Simulation summary

When Li1 Mn1 O7 P2 in C2, #5 is calculated with r²SCAN+U, the Mn quadrupolar coupling magnitude is 37.3 MHz, the highest NQR transition frequency for Mn is 11.2 MHz, the EFG Vzz (P) is 5.57 ×10²¹ V/m² and the electric field gradient asymmetry η at the phosphorus nucleus is 0.47.

We ran HSE06 hybrid DFT on holes in TmNiSb in F-43m and found that its Seebeck coefficient S at T = 900 K and doping concentration 1e+18 cm⁻³ is 69 μV K⁻¹, its Seebeck coefficient S at T = 900 K and doping concentration 1e+19 cm⁻³ is 164 μV K⁻¹, its Seebeck coefficient S at T = 900 K and doping concentration 1e+20 cm⁻³ is 194 μV K⁻¹ and its Seebeck coefficient S at T = 900 K and doping concentration 1e+21 cm⁻³ is 68 μV K⁻¹.

We ran DFT (PBEsol) on Co1 Mn5 in P-62m, #189 and found that its average DOS within approximately ±0.2 eV of the Fermi level is 1.208 states/eV per atom.

When Bi1 Cl6 Pu1 in R-3, #148 is calculated with r²SCAN+rVV10, the plutonium site moment is 4.70 μB.

When Zr3Pd4Sb4 in Pm is calculated with r2SCAN meta-GGA, the mean Bader charge on zirconium atoms is 1.56 e, the mean Bader charge on palladium atoms is -0.67 e and the mean Bader charge on antimony atoms is -0.49 e.

We ran r²SCAN+rVV10 on Cu2GaS3 in Cc and found that its ρ is 4.51 g/cm³, its decomposition energy (negative if stable) is -4 meV atom⁻¹, its crystal binding energy relative to isolated atoms is 4.00 eV per atom and its D(EF) is 0.48 per eV per atom.

We ran r2SCAN meta-GGA on antiperovskite Lu3AlC in Pm-3m and found that its ρ is 8.921 g/cm³, its avg. NN distance rNN is 2.554 Å, its unit cell dimension a is 4.717 Å and its Lu-site bond length averaged over the 2 nearest neighbours is 2.359 Å.

We ran HSE06 hybrid DFT on Fr1 Ho1 K2 O8 P2 in P-3m1, #164 (remark: 4f levels left out) and found that its calculated bandgap energy is 6.6 eV.

We ran r2SCAN meta-GGA on LiCa6Ni2 in Immm and found that its volume is 30 A^3/atom.

We ran HSE06 with spin–orbit coupling on electrons in Sb2Se2S in R3m and found that its maximum S²σ/τ at 300 K for abs(S) ≥ 100 μV/K is 2.6 ×10¹⁰ W/(m K² s) and its maximum S²σ/τ at 600 K for abs(S) ≥ 100 μV/K is 8.2 ×10¹⁰ W/(m K² s).

When YAgSe2 in P-421m (at 300 K) is calculated with r2SCAN meta-GGA, the lattice thermal conductivity κL of an individual 100 nm crystallite along the a axis is 1.2 W/m·K, the lattice thermal conductivity along the b axis within a single 100 nm grain is 1.2 W/m·K and the c-axis lattice thermal conductivity of a single 100 nm grain is 0.96 W/m·K.

We ran r2SCAN meta-GGA on Ba1 Ga1 O8 P2 in C2/m, #12 and found that its relative change in magnetic moment per unit volumetric strain, (dM/M)/(dV/V) is 0.29 and its incompressibility K is 52.1 GPa.

When Tb2Sn2O7 in Fd-3m is calculated with r2SCAN meta-GGA, the modulus of rigidity is 103 GPa and the modulus of elasticity in tension is 262 GPa.

When B3 MgTe (+1.2% uniaxial deformation along [110]) is calculated with HSE06+BSE, the refractive index at 589 nm including excitonic effects is 2.760.

When C13H8N2OTe in C2, #5 is calculated with r²SCAN+rVV10 shifted to the HSE06 gap, the principal refractive index at 589 nm (axis inclined 32° to c) is 1.77, the refractive index along the b axis at 589 nm is 2.46 and the refractive index for 589 nm light polarised at an angle of 37° to the a-axis is 3.25.

We ran r²SCAN+U on Mo1 Nb1 O6 Ra2 in Fm-3m, #225 and found that its valence-band separation Ev1 − Ev2 within the VBM spin channel is 0.40 eV.

We ran r2SCAN meta-GGA on Co1 Sb1 Sc1 in P-62m, #189 and found that its modulus of rigidity is 53.0 GPa, its modulus of elasticity in tension is 136 GPa, its Poisson's ratio is 0.28, its ρ is 6.97 g/cm³, its incompressibility K is 104 GPa and its universal elastic anisotropy (AU) is 0.27.

We ran r2SCAN meta-GGA on ordered PdAl0.5Ga0.5Te4 in P-1, #2 and found that its Poisson's ratio from the Hill-averaged bulk and shear moduli is 0.347, its vL (polycrystal) is 3.067 km s⁻¹, its transverse wave speed cT in a polycrystalline solid is 1.483 km s⁻¹ and its Debye temperature from elastic constants is 166.9 K.

We ran r2SCAN meta-GGA on the 193Ir Mössbauer effect in Ca8 Ga2 Ir1 in C2/m, #12 and found that its isomer shift at Ir nuclei with respect to a metallic Ir absorber is 1.76 mm/s.

We ran r²SCAN with spin–orbit coupling on valence-band holes in Ba1 Ga4 O7 in P63/m, #176 and found that its Seebeck coefficient S at T = 600 K and doping concentration 1e+18 cm⁻³ is 831 μV K⁻¹, its Seebeck coefficient S at T = 600 K and doping concentration 1e+19 cm⁻³ is 632 μV K⁻¹, its Seebeck coefficient S at T = 600 K and doping concentration 1e+20 cm⁻³ is 434 μV K⁻¹ and its Seebeck coefficient S at T = 600 K and doping concentration 1e+21 cm⁻³ is 240 μV K⁻¹.

We ran r²SCAN+rVV10 on K3 Po3 Se1 Ta1 in R3m, #160 and found that its volume is 38 A^3/atom.

We ran r2SCAN meta-GGA on Ga2 Ni3 Zr1 in P63/mmc, #194 and found that its ΔHf is -0.5 eV per atom.

When the (331) surface of TiW in Fd-3m is calculated with r2SCAN meta-GGA, the work function is 4.0 eV.

When Cs4Au7Sn2 in R-3m is calculated with r2SCAN meta-GGA, the CIELAB lightness L* is 66, the CIELAB red-green coordinate a* is -3, the b* is -13 and the C* is 13.